First-principles data

Crystal & Symmetry & Functional & Result \\
\hline
K2Ag2HfTe4 & C222 & r²SCAN+rVV10 & unit cell volume 593.6 Å³; number of formula units Z 2; volume per atom 32.98 Å³ \\
ordered Cs0.5Na0.5CdP & P4mm & vdW-DF2 & volume of the conventional unit cell (6 atoms) 183.3 Å³ \\